First-principles data

orthorhombic Co5Ir [Pmmn] / r²SCAN / ⟨V_Bader⟩(Co): 10.6 Å3 / ⟨V_Bader⟩(Ir): 16.9 Å3
orthorhombic CoO8Sr4Ta [Cmmm] / r2SCAN+U / conduction-band Fröhlich electron–phonon coupling constant: 2.38 / stabilisation energy of the electron polaron: 158 meV / Frohlich coupling strength for holes: 3.68 / stabilisation energy of the hole polaron: 246 meV / hole polaron effective mass: 5.8 m_0 / mean energy of the longitudinal polar phonons: 63 meV
rhombohedral O25P6Si5 [R-3], interstitial copper (Cu(i)) / HSE06 (remark: further charges may be stable) / ε(+/2+) − Ev: 0.66 eV / Ec − ε(+/2+): 7.19 eV / ε(-/+) − Ev: 5.31 eV / Ec − ε(-/+): 2.54 eV
rhombohedral K4NaPa3Se8 [R-3m] / r2SCAN+rVV10 / E_f: -1.60 eV/atom
kawazulite (Bi2SeTe2), +5.4% [11-20]/[1-100] shear strain / evGW0@r2SCAN / calculated direct band gap: 0.557 eV [expt.: unstrained Bi2SeTe2 (R-3m): band gap 0.3 eV]
Ru2Si/Si (111) Schottky junction, with Ir segregated at the interface / r²SCAN / γ_int: -0.13 J/m²
tetragonal Ge2LaRh2 [P4/nmm] / r²SCAN / n(Ge 4s) per atom summed over filled states: 1.4 / DOS-weighted average of E − EF over occupied Ge 4s states: -9.10 eV / n(Ge 4p) per atom summed over filled states: 2.7 / DOS-weighted average of E − EF over occupied Ge 4p states: -3.41 eV
tetragonal AgAlMg2Te4 [I-42m] / GGA-PBEsol / c13: 36.32 GPa / c33: 53.19 GPa / c44: 18.00 GPa / Poisson's ratio νH in the Hill approximation: 0.353 / vL (polycrystal): 3.642 km/s / aggregate shear-wave velocity VS: 1.734 km/s
orthorhombic Au4Ba2GaIn2Zn [C222] / r²SCAN / frequency of the lowest Γ-point optical mode (negative values denote imaginary frequencies): 21.79 1/cm
Ag2InGaSe4 [I-4], In vacancy, in the growth that favours it most / r2SCAN+rVV10 with HSE06 band edges (remark: further charges may be stable) / E_form at the VBM (q = +3): 2.31 eV / E_form at the VBM (q = +2): 2.05 eV / E_form at the VBM (q = +1): 2.14 eV / E_form at the VBM (q = -2): 3.23 eV / E_form at the VBM (q = -3): 4.36 eV
perovskite SrHfS3 [Pnma] / r²SCAN / splitting of the top two valence bands: 0.00 eV
ZrFeCo [Imma] / r2SCAN+DMFT at 600 K with a fixed double counting / light transmittance τv (metal film, thickness 10 nm, DMFT): 14 % / paramagnetic gap from the DMFT optics calculation: 0.0 eV / conductivity spectral weight from 0 to 0.5 eV in DMFT, normalised to its band-theory value: 98 % / α_DMFT(λ = 5000 nm): 27.3 per μm / DMFT reflectance at 5000 nm: 83 % / solar absorptance αs of a planar surface (DMFT): 32.7 %
triclinic C10H18Cl2CoN6 [P-1] / r2SCAN+rVV10 / density of states effective mass for electrons: 18 m_0 / effective DOS Nc (T = 300 K): 1.9e+21 per cm³ / separation between the lowest conduction band and the next one of the same spin: 0.34 eV / effective hole mass: 31 m_0 / mdh*: 11 m_0 / Nv at 300 K: 8.8e+20 per cm³
tetragonal FMnSbSr(1 0 0) surface [P4/nmm], FMnSbSr termination above FMnSbSr, from the bulk band edges / r²SCAN / E_vac − E_VBM: 3.60 eV
tetragonal CeIn3Y2 [P4/mmm] / PET-OMat-S (machine-learned potential) / c44: 47.12 GPa / Poisson's ratio νH in the Hill approximation: 0.255 / vL (polycrystal): 3.640 km/s / aggregate shear-wave velocity VS: 2.087 km/s / ΘD (elastic): 230.4 K
triclinic BeCl3Na [P-1] / r2SCAN+rVV10 / average partial charge on sodium by Bader partitioning: 0.89 e / average partial charge on beryllium by Bader partitioning: 1.72 e / average partial charge on chlorine by Bader partitioning: -0.87 e
hexagonal PSr [P-62m] / HSE06 + spin-orbit coupling / relaxation-time-normalized electrical conductivity of the undoped crystal at 600 K: 9.3e-05 ×10¹⁸ per Ω m s / relaxation-time-normalized electrical conductivity of the undoped crystal at 900 K: 0.0067 ×10¹⁸ per Ω m s
tetragonal Au3Ta4ZnZr4 [I4mm] / GGA-PBEsol / E_f: -0.28 eV/atom
triclinic AlCu2InS3Se(1 0 0) surface [P1], Cu termination above S, from the bulk band edges / HSE06 / E_vac − E_VBM: 6.02 eV
triclinic C26H30Co2N16O6 [P-1] / HSE06 / calculated bandgap: 2.08 eV
monoclinic BrF2HgRb(1 1 0) surface [P2_1/m], 11.7 Å slab / HSE06 (remark: doubtful: it includes the strain energy of another functional's geometry) / surface energy: 0.09 J/m²
glassy silicon aluminum boron phosphorus oxide (Al/(Si+Al+B+P) = 0.27, B/(Si+Al+B+P) = 0.21, P/(Si+Al+B+P) = 0.08) / r2SCAN with HSE06's shift (remark: a learned potential made the glass) / calculated Tauc band gap: 7.298 eV / refractive index n at λ = 633 nm: 1.513
triclinic F19MgO5V6 [P1] / r2SCAN+U+rVV10 / in-plane electron effective mass: 50 m_0 / density of states effective mass for electrons: 25 m_0 / effective DOS Nc (T = 300 K): 3.1e+21 per cm³ / separation between the lowest conduction band and the next one of the same spin: 0.01 eV / mdh*: 16 m_0 / Nv at 300 K: 1.6e+21 per cm³
cubic SrTiO3 (100) grown on tetragonal Sr2ZnN2 (001) / r2SCAN+rVV10 / work of separation: 3.28 J/m² / shortest nearest-neighbour distance across the interface: 2.05 Å / dipole potential step across the interface: 3.80 eV